| crystal | symmetry | method | result |
|---|---|---|---|
| AlCaSi (112) | Pnma, orthorhombic | r²SCAN | surface energy 0.7 J/m2 |
| HfHgS<sub>2</sub> | P3m1, trigonal | r2SCAN+rVV10 | hull distance 58 meV atom⁻¹; atomisation energy per atom 4.69 eV per atom; ρ 7.23 g/cm^3; DFT+SOC formation energy -1.275 eV per atom |